First-principles data

Formula; Space group; Method; Remark; Result
triclinic Mo6InSe4S4; P1; r2SCAN; -; "unit cell volume 301.9 Å³; number of formula units Z 1"
MgYAu2Hg2; P-3m1; HSE12s; -; "cell volume V 129.2 Å³; number of formula units Z 1"
tetragonal Nb2Ta6PS; P4mm; r2SCAN; -; "volume of the unit cell (Z = 1) 174.2 Å³; volume per atom 17.42 Å³"
VIr3; Pm-3m; LDA; -; "volume of the unit cell 53.73 Å³; number of formula units Z 1"
monoclinic Al2GaIn2P5; Cm; PBEsol; -; "unit-cell volume 444.3 Å³; number of formula units Z 2"
Mg8Pd2Si; C2/m; r2SCAN; -; "conventional cell volume 422.2 Å³; number of atoms in the cell 22"
triclinic SnGeSi2O8; P1; SevenNet-0 (machine-learned potential); -; "volume of the conventional unit cell (12 atoms) 206.7 Å³; volume per atom 17.23 Å³"
tetragonal Sc5Sb4Se; I4/m; PBEsol; -; cell volume (Z = 2) 470.9 Å³
monoclinic Rb4HClBr2; P2/m; PET-OMAD-S (machine-learned potential); -; cell volume (Z = 1) 286.1 Å³
orthorhombic RuCuO4; Cmmm; r2SCAN+rVV10; -; volume of the unit cell (12 atoms) 119.6 Å³
hexagonal PCl3; P6_3; SevenNet-l3i5+D3(BJ) (machine-learned potential); -; volume of the unit cell (Z = 2) 241.0 Å³
cubic GaAl3N4; P-43m; r2SCAN; -; cell volume V (8 atoms) 85.23 Å³
orthorhombic Cu2BaSi; Cmcm; r2SCAN; -; "cell volume V (Z = 4) 337.1 Å³; volume per atom 21.07 Å³"
orthorhombic NH4At; Imm2; r2SCAN+D3(BJ)-ATM; -; "unit-cell volume 200.5 Å³; number of formula units Z 2"
rhombohedral Pb7S5Se2; R3m; PET-OMAD-S (machine-learned potential); -; "unit cell volume (hexagonal axes, Z = 3) 1150 Å³; volume per atom 27.39 Å³"
orthorhombic AlCoHgO4; Imma; PBE; -; unit-cell volume (Z = 4) 310.2 Å³
tetragonal Y2Gd2O4TeCl2; I4/mmm; r2SCAN; -; "volume of the unit cell (22 atoms) 400.2 Å³; volume per atom 18.19 Å³"
hexagonal YHI2; P6_3/mmc; r2SCAN+D4; -; "volume of the conventional unit cell (8 atoms) 216.2 Å³; volume per atom 27.02 Å³"
orthorhombic AgO2; Cmcm; PBE+D3(BJ); -; unit-cell volume (Z = 4) 144.3 Å³
ScNi; Pm-3m; r2SCAN; -; "unit cell volume 31.17 Å³; number of formula units Z 1"
4Hb-TaS2; -; LDA; -; unit cell volume (12 atoms) 213.2 Å³
tetragonal HfGeS; P4/nmm; r2SCAN; -; "unit cell volume 104.2 Å³; number of formula units Z 2; volume per atom 17.37 Å³"
monoclinic Zr2BaF10; C2/c; r2SCAN; -; "volume of the unit cell 799.2 Å³; number of atoms in the cell 52"
rhombohedral Ti3Hf2N5; R-3m; PBEsol; -; "unit cell volume (hexagonal axes) 304.9 Å³; number of formula units Z 3"
tetragonal GaPd2SrSi; P4/nmm; r2SCAN; -; "unit cell volume (Z = 2) 191.6 Å³; volume per atom 19.16 Å³"
orthorhombic CuLiSi; Cmcm; r2SCAN; -; "unit cell volume (Z = 8) 316.8 Å³; volume per atom 13.20 Å³"
RbLiCdSe2; I-4m2; r2SCAN; -; volume of the unit cell (Z = 2) 271.2 Å³
Cs3Al2P3; P21/m; r2SCAN+rVV10; -; "unit cell volume 467.8 Å³; number of formula units Z 2"
γ′-Co3Ti; -; r2SCAN; doubtful; "cell volume V 46.13 Å³; number of atoms in the cell 4"
Na8TiP4; Fd-3m; r2SCAN; -; unit cell volume (104 atoms) 2400 Å³
LiMgHgP; F-43m; PBEsol; -; "cell volume (Z = 4) 283.6 Å³; volume per atom 17.72 Å³"
Ag8MgAs7Se16; P-1; r2SCANh; -; cell volume (Z = 1) 729.9 Å³